Computed values

marcasite-type RuP2
functional: r2SCAN
mean electron effective mass: 0.69 electron masses

rock salt LiBr [Fm-3m, No. 225]
functional: PBE
mean electron effective mass: 0.35 electron masses

wurtzite AlN [P6_3mc, No. 186], +2% biaxial strain in the (0001) plane, other dimensions held
functional: PBE
mean electron effective mass: 0.28 electron masses

cubic BAs, -2.4% biaxial strain in the (001) plane
functional: PBE+D3
mean electron effective mass: 0.29 electron masses

InAl2N3 [I-4m2, No. 119], -1.5% biaxial strain in the (001) plane
functional: PBEsol
mean electron effective mass: 0.21 electron masses

Mg3ZnO4 [Pm-3m], -1% biaxial strain in the (001) plane
functional: PBE
mean electron effective mass: 0.27 electron masses

3C-SiC
functional: PBE
mean electron effective mass: 0.29 electron masses
measured: electron mass 0.31 m_e (zincblende)

trigonal Se [P3121]
functional: r2SCAN+D3(BJ)
mean electron effective mass: 0.22 electron masses

InGa2Se3 [Cm]
functional: r2SCAN+rVV10
mean electron effective mass: 0.14 electron masses

Al6P2As3Sb [Cm, No. 8]
functional: r2SCAN
remark: doubtful
mean electron effective mass: 0.32 electron masses

hexagonal BN, +2.4% biaxial strain in the (0001) plane
functional: LDA (VWN)
mean electron effective mass: 0.51 electron masses

Pb2HfZrO6 [R3m], +0.5% uniaxial strain along [11-20]
functional: PBEsol
remark: doubtful
mean electron effective mass: 0.35 electron masses

CuSbS2 [Pnma, No. 62]
functional: r2SCAN
mean electron effective mass: 0.60 electron masses

antifluorite Rb2S [Fm-3m, No. 225], +0.75% uniaxial strain along [001]
functional: PBE
mean electron effective mass: 0.34 electron masses

Sc2GaN3 [P-3m1, No. 164]
functional: r2SCAN
mean electron effective mass: 0.41 electron masses

ScAlN2 [R-3m]
functional: GLLB-SC
mean electron effective mass: 0.42 electron masses